Simulation summary

BaZrO3(100) (Pm-3m) (distorted by relaxation) deposited on Ir(100) (Fm-3m) was studied in r2SCAN+rVV10 (remark: carriers leaked into the film; this method missed its lab check), where its film electronic permittivity (out-of-plane) equals 4.53. Within r2SCAN+rVV10, Ta2O5(111) (C2/c) deposited on W(100) (Im-3m) (remark: this method missed its lab check) is found to have a film electronic permittivity (out-of-plane) of 5.03.